{"compound": "trigonal Ga₂Co₃Ta", "space_group": "P3̄m1", "method": "r²SCAN", "ρ × λ [10⁻¹⁶ Ω m²]": 40.5, "ρ × λ (best axis) [10⁻¹⁶ Ω m²]": 39.7, "worst-axis ρλ product [10⁻¹⁶ Ω m²]": 40.9, "current spin polarization (I_maj − I_min)/(I_maj + I_min) [%]": 88}